Compound, Theory, Remark, Vibrational entropy at room temperature [k_B per atom], Zero-point energy [meV per atom]
a-SiC2.226 (2.896 g/cm3), r2SCAN+rVV10, a learned potential made the glass, 1.028, 125
"amorphous arsenic-tellurium-selenium-sulfur (20 at.% As, 60 at.% Te, 7 at.% Se and 13 at.% S)", r2SCAN+rVV10, a learned potential made the glass, 5.59, 22.0
a-Zr19.1Hf7.8La4.4Si2.7O65.9, r2SCAN+rVV10, a learned potential made the glass, 2.37, 68.7
a-Al13.7Nb10.8Mg6.5Hf5O64, r2SCAN+rVV10, a learned potential made the glass, 2.04, 78.1
"amorphous arsenic-antimony-selenium (5 at.% As, 60 at.% Sb and 35 at.% Se)", r2SCAN+rVV10, a learned potential made the glass, 5.53, 20.4
a-SiC0.111 (2.368 g/cm3), r2SCAN+rVV10, a learned potential made the glass, 2.26, 65.6
amorphous Sn79Al7In7Zn7 oxide, r2SCAN+rVV10, a learned potential made the glass, 2.35, 69.3
amorphous Si63B21K16 oxide, r2SCAN+rVV10, a learned potential made the glass, 1.90, 104
amorphous Sb55Ge10Te26Se9, r2SCAN+rVV10, a learned potential made the glass, 5.72, 19.2
a-Al29.1Si10.2O54N6.7, r2SCAN+rVV10, a learned potential made the glass, 1.55, 95.8
a-Zr12Nb10.4Hf9.2O68.4, r2SCAN+rVV10, a learned potential made the glass, 2.31, 69.7
"a-SiCN:H (43 at.% Si, 21 at.% C, 27 at.% N and 9 at.% H, 2.811 g/cm3)", r2SCAN+rVV10, a learned potential made the glass, 1.161, 119
a-Zn20.2In11.4Si6.6Mg5.7O56.1, r2SCAN+rVV10, a learned potential made the glass, 2.50, 68.5
a-Sn11.5In11.1Zn9.9Ga7.1O60.3, r2SCAN+rVV10, a learned potential made the glass, 2.55, 64.3
a-In27.6Zn15.5O56.9, r2SCAN+rVV10, a learned potential made the glass, 2.78, 58.4
"a-BN:H (61 at.% B, 8 at.% N and 31 at.% H, 1.175 g/cm3)", r2SCAN+rVV10, a learned potential made the glass, 0.870, 168
"amorphous silicon-nitrogen-oxygen (81 at.% Si, 12 at.% N and 7 at.% O, 2.475 g/cm3)", r2SCAN+rVV10, a learned potential made the glass, 2.15, 72.7
amorphous As5Te49Se46, r2SCAN+rVV10, a learned potential made the glass, 5.79, 19.9
amorphous Ti57Zr23Pb20 oxide, r2SCAN+rVV10, a learned potential made the glass, 2.45, 67.7
amorphous Fe69Co18Y13, DFT (r2SCAN), a learned potential made the glass, 3.80, 33.8
glassy TiO2-ZrO2 (molar ratio 85:15), r2SCAN+rVV10, a learned potential made the glass, 2.04, 74.1
a-Bi14.5La10.6W6.7Te3.5O64.7, r2SCAN+rVV10, a learned potential made the glass, 3.20, 57.1
"amorphous germanium-tellurium-selenium (35 at.% Ge, 35 at.% Te and 30 at.% Se)", r2SCAN+rVV10, a learned potential made the glass, 5.23, 23.9
amorphous Fe58Nb20Cr11Sc11, DFT (r2SCAN), a learned potential made the glass, 3.82, 33.5
"amorphous germanium-antimony-tellurium-sulfur (20 at.% Ge, 7 at.% Sb, 23 at.% Te and 50 at.% S)", r2SCAN+rVV10, a learned potential made the glass, 4.41, 34.8
"nickel-zirconium-copper metallic glass (59 at.% Ni, 34 at.% Zr and 7 at.% Cu)", DFT (r2SCAN), a learned potential made the glass, 4.13, 30.2
amorphous Sb11Te50Se39, r2SCAN+rVV10, a learned potential made the glass, 5.85, 18.9
"iron-cobalt-boron metallic glass (68 at.% Fe, 19 at.% Co and 13 at.% B)", DFT (r2SCAN), a learned potential made the glass; some cells are partly ordered, 3.19, 44.5
amorphous Nb35Ti35Ta30 oxide, r2SCAN+rVV10, a learned potential made the glass, 2.29, 72.8
"amorphous tin-antimony-selenium (9 at.% Sn, 16 at.% Sb and 75 at.% Se)", r2SCAN+rVV10, a learned potential made the glass, 5.35, 23.0
amorphous Si79Ti16Mg5 oxide, r2SCAN+rVV10, a learned potential made the glass, 1.80, 99.0
amorphous Sb11Te89, r2SCAN+rVV10, a learned potential made the glass, 6.25, 15.8